compound & symmetry & system & theory & result \\
\hline
RbScO2 & P63/mmc & at 600 K & r²SCAN & 50% thermal conductivity accumulation frequency at 100 nm grain size 114 cm-1; 90% thermal conductivity accumulation frequency at 100 nm grain size 312 cm-1 \\
AgCuZnSiTe$_4$ & I$\bar{4}$ & T = 300 K & r2SCAN+rVV10 & 50% thermal conductivity accumulation frequency at 100 nm grain size 39 cm-1; 90% thermal conductivity accumulation frequency at 100 nm grain size 94 cm-1 \\
Co$_3$Al$_2$Si$_3$O$_{12}$ garnet & - & T = 300 K & r2SCAN+U & 50% thermal conductivity accumulation frequency at 100 nm grain size 168 cm-1; 90% thermal conductivity accumulation frequency at 100 nm grain size 523 cm-1 \\
CuGaGeS$_4$ & I$\bar{4}$ & T = 300 K & r²SCAN & 50% thermal conductivity accumulation frequency at 100 nm grain size 59 cm-1; 90% thermal conductivity accumulation frequency at 100 nm grain size 89 cm-1 \\
Bi$_2$Sb$_2$S$_3$ & R$\bar{3}$m & T = 300 K & r2SCAN+rVV10 & 50% thermal conductivity accumulation frequency at 100 nm grain size 46 cm-1; 90% thermal conductivity accumulation frequency at 100 nm grain size 153 cm-1 \\
ordered Sn$_{0.25}$Ge$_{0.5}$Si$_{0.25}$ & I$\bar{4}$2d & T = 600 K & r²SCAN & 50% thermal conductivity accumulation frequency at 100 nm grain size 65 cm-1; 90% thermal conductivity accumulation frequency at 100 nm grain size 163 cm-1 \\
AgCuF$_6$ & R$\bar{3}$ & T = 600 K & r²SCAN & 50% thermal conductivity accumulation frequency at 100 nm grain size 67 cm-1; 90% thermal conductivity accumulation frequency at 100 nm grain size 230 cm-1 \\
rock-salt BaSe & Fm$\bar{3}$m & T = 600 K & r2SCAN+rVV10 & 50% thermal conductivity accumulation frequency at 100 nm grain size 64 cm-1; 90% thermal conductivity accumulation frequency at 100 nm grain size 97 cm-1 \\
Ba2TeF2 & I4/mmm & at 600 K & r2SCAN+rVV10 & 50% thermal conductivity accumulation frequency at 100 nm grain size 59 cm-1; 90% thermal conductivity accumulation frequency at 100 nm grain size 125 cm-1 \\
PbZrO4 & I41md & at 300 K & r²SCAN & 50% thermal conductivity accumulation frequency at 100 nm grain size 88 cm-1; 90% thermal conductivity accumulation frequency at 100 nm grain size 219 cm-1 \\
CdIn$_2$SnAs$_4$ & I$\bar{4}$2m & T = 600 K & r2SCAN+rVV10 & 50% thermal conductivity accumulation frequency at 100 nm grain size 41 cm-1; 90% thermal conductivity accumulation frequency at 100 nm grain size 108 cm-1 \\
KNiPS4 & P42/mnm & at 300 K & r2SCAN+rVV10 & 50% thermal conductivity accumulation frequency at 100 nm grain size 67 cm-1; 90% thermal conductivity accumulation frequency at 100 nm grain size 233 cm-1 \\
Ir$_2$Si & Pnma & T = 600 K & r²SCAN & 50% thermal conductivity accumulation frequency at 100 nm grain size 83 cm-1; 90% thermal conductivity accumulation frequency at 100 nm grain size 152 cm-1 \\
Y$_2$VO$_4$(AsO$_4$) & I$\bar{4}$m2 & T = 300 K & r²SCAN & 50% thermal conductivity accumulation frequency at 100 nm grain size 92 cm-1; 90% thermal conductivity accumulation frequency at 100 nm grain size 207 cm-1 \\
Na$_3$WO$_4$Cl & P4/nmm & T = 300 K & r²SCAN & 50% thermal conductivity accumulation frequency at 100 nm grain size 57 cm-1 \\
Rb$_2$Cd(SeO$_3$)$_2$ & R$\bar{3}$m & T = 300 K & r²SCAN & 50% thermal conductivity accumulation frequency at 100 nm grain size 52 cm-1; 90% thermal conductivity accumulation frequency at 100 nm grain size 204 cm-1 \\
Ba2Cu(PO4)2 & C2/m & at 600 K & r²SCAN & 50% thermal conductivity accumulation frequency at 100 nm grain size 58 cm-1; 90% thermal conductivity accumulation frequency at 100 nm grain size 314 cm-1 \\
BaMg$_3$(CO$_3$)$_4$ & R32 & T = 600 K & r²SCAN & 50% thermal conductivity accumulation frequency at 100 nm grain size 84 cm-1; 90% thermal conductivity accumulation frequency at 100 nm grain size 292 cm-1 \\
Zr$_2$RuPdBi$_2$ & I$\bar{4}$2d & T = 600 K & r²SCAN & 50% thermal conductivity accumulation frequency at 100 nm grain size 56 cm-1; 90% thermal conductivity accumulation frequency at 100 nm grain size 98 cm-1 \\
InGeS3 & P-31m & at 600 K & r2SCAN+rVV10 & 50% thermal conductivity accumulation frequency at 100 nm grain size 51 cm-1; 90% thermal conductivity accumulation frequency at 100 nm grain size 109 cm-1 \\
RuO(PO$_4$) & C2/c & T = 600 K & r²SCAN & 50% thermal conductivity accumulation frequency at 100 nm grain size 105 cm-1; 90% thermal conductivity accumulation frequency at 100 nm grain size 621 cm-1 \\
BaFe2(PO4)2 & P1 & at 300 K & r2SCAN+U & 50% thermal conductivity accumulation frequency at 100 nm grain size 81 cm-1; 90% thermal conductivity accumulation frequency at 100 nm grain size 279 cm-1 \\
MgCoGaO4 & P4122 & at 600 K & r2SCAN+U & 50% thermal conductivity accumulation frequency at 100 nm grain size 124 cm-1; 90% thermal conductivity accumulation frequency at 100 nm grain size 271 cm-1 \\
ordered Hf$_{0.5}$Ti$_{0.5}$S$_2$ & C2/m & T = 300 K & r2SCAN+rVV10 & 50% thermal conductivity accumulation frequency at 100 nm grain size 57 cm-1; 90% thermal conductivity accumulation frequency at 100 nm grain size 159 cm-1 \\